Computed values

Q: What does PET-OMAD, anharmonic (SCPH), static frequency at 300 K (on a structure that the potential relaxed and DFT didn't) give for AgBiF4 (space group P4/mmm) (temperature: 300)?
A: The static frequency of the lowest optical mode at Γ at 300 K by SCPH in a learned potential is 61 cm⁻¹.

Q: What does PET-OMAD, anharmonic (SCPH), static frequency at 300 K, on a structure that the potential relaxed and DFT didn't give for HgY2S4 (space group Fd-3m, no. 227) (temperature: 300)?
A: The static frequency of the lowest optical mode at Γ at 300 K by SCPH in a learned potential is 53 cm⁻¹.

Q: What does PET-OMat, anharmonic (SCPH), static frequency at 300 K (on a structure that the potential relaxed and DFT didn't) give for InTlCl2 (space group Fm-3m, no. 225) (temperature: 300)?
A: The static frequency of the lowest optical mode at Γ at 300 K by SCPH in a learned potential is 14 cm⁻¹.

Q: What does PET-OMAD, anharmonic (SCPH), static frequency at 300 K (on a structure that the potential relaxed and DFT didn't) give for LiGe2SbTe4 (space group Cm, no. 8) (temperature: 300)?
A: The static frequency of the lowest optical mode at Γ at 300 K by SCPH in a learned potential is 37 cm⁻¹.